DFT results

Calculations on Co2AgCu (P-6m2) with DFT-LDA yield a cell volume V (Z = 1) of 47.61 Å³.